Q: What does PBE+U give for K2MnV4O13 (space group I4mm)?
A: The volume of the conventional unit cell (40 atoms) is 662.4 Å³.

Q: What does WC give for pyrite-type SiN2?
A: The volume of the conventional unit cell (12 atoms) is 88.16 Å³.

Q: What does r2SCAN+U+rVV10 give for V2OCl4 (space group P21/m)?
A: The volume of the conventional unit cell is 280.6 Å³, the number of formula units Z is 2 and the volume per atom is 20.04 Å³.

Q: What does PET-OMat-S+D3(BJ) (machine-learned potential) give for monoclinic As2Te3?
A: The volume of the conventional unit cell is 551.1 Å³ and the number of atoms in the cell is 20.

Task: estimate the DFT (r2SCAN) result for MgNi2Ga (space group P4/mmm).
Answer: volume of the conventional unit cell (4 atoms) 51.33 Å³

Task: estimate the DFT (r2SCAN) result for SrRaN4 (space group C2).
Answer: volume of the conventional unit cell (12 atoms) 214.2 Å³

Task: estimate the DFT (PBEsol) result for AgCoSr2 (space group P4/mmm).
Answer: volume of the conventional unit cell 101.1 Å³ and number of formula units Z 1

Task: estimate the rev-vdW-DF2 result for Pb2SSe (space group P4/nmm).
Answer: volume of the conventional unit cell 223.5 Å³ and number of formula units Z 2

Task: estimate the LAK result for VWSi2 (space group P4mm).
Answer: volume of the conventional unit cell (Z = 1) 54.46 Å³

Q: What does PBEsol+D3 give for K2CsAs (space group Fm-3m)?
A: The volume of the conventional unit cell (16 atoms) is 538.7 Å³.

Q: What does DFT (r2SCAN) give for Co5Zr3Si (space group P-3m1)?
A: The volume of the conventional unit cell is 249.7 Å³ and the number of formula units Z is 2.

Q: What does DFT (r2SCAN) give for Zn2Er (space group Imma)?
A: The volume of the conventional unit cell (12 atoms) is 228.6 Å³.

Q: What does DFT (r2SCAN) give for Sn19Zn4Ba4 (space group I-43m)?
A: The volume of the conventional unit cell is 1670 Å³ and the number of atoms in the cell is 54.

Q: What does DFT (r2SCAN) give for Rh3Pr2Ge (space group R-3m)?
A: The volume of the conventional unit cell (hexagonal axes) is 337.3 Å³ and the number of atoms in the cell is 18.

Task: estimate the DFT (PBEsol) result for rock-salt ScN (space group Fm-3m).
Answer: volume of the conventional unit cell 89.05 Å³ and number of atoms in the cell 8

Q: What does DFT (r2SCAN) give for Al2InN3 (space group P-3m1)?
A: The volume of the conventional unit cell (6 atoms) is 58.14 Å³.

Task: estimate the PET-OMat-S (machine-learned potential) result for SnCdSTe (space group R3m).
Answer: volume of the conventional unit cell (hexagonal axes, 12 atoms) 325.9 Å³

Q: What does DFT (r2SCAN) give for VCr2BO6 (space group P2_1/c)?
A: The volume of the conventional unit cell is 370.8 Å³ and the number of formula units Z is 4.

Q: What does DFT (r2SCAN) give for Al4Ga2Mg2O11 (space group C2/m)?
A: The volume of the conventional unit cell is 357.6 Å³ and the number of atoms in the cell is 38.

Task: estimate the DFT (PBEsol) result for In5Fe (space group I4/mcm).
Answer: volume of the conventional unit cell (Z = 4) 521.6 Å³

Q: What does PET-OMat-S (machine-learned potential) give for VTi2Hf2N5 (space group I4/mmm)?
A: The volume of the conventional unit cell is 209.2 Å³ and the number of atoms in the cell is 20.

Q: What does DFT (r2SCAN) give for Sn3AlZr5 (space group P6_3/mcm)?
A: The volume of the conventional unit cell (Z = 2) is 387.6 Å³.

Task: estimate the hybrid DFT (HSE06) result for In2SnI4 (space group C2/m).
Answer: volume of the conventional unit cell 651.7 Å³ and number of formula units Z 2

Task: estimate the DFT (r2SCAN) result for WNb2BC (space group Cmcm).
Answer: volume of the conventional unit cell 250.4 Å³ and number of formula units Z 4